First-principles data

- Hf6WSb2 in P-62m, no. 189: DFT-r2SCAN Vzz(W) 17.1 ×10²¹ V/m², asymmetry parameter of the electric field gradient at W 0.00, Vzz(Sb) -0.96 ×10²¹ V/m², asymmetry parameter of the electric field gradient at Sb 0.00, magnitude of CQ(Sb) 12.6 MHz, maximum antimony nuclear quadrupole resonance (NQR) frequency 3.79 MHz
- AuInS in P21/c, no. 14: DFT-r2SCAN Vzz(In) -17.0 ×10²¹ V/m², asymmetry parameter of the electric field gradient at In 0.58, magnitude of CQ(In) 317 MHz, maximum indium nuclear quadrupole resonance (NQR) frequency 51.4 MHz, Vzz(S) -3.67 ×10²¹ V/m², asymmetry parameter of the electric field gradient at S 0.82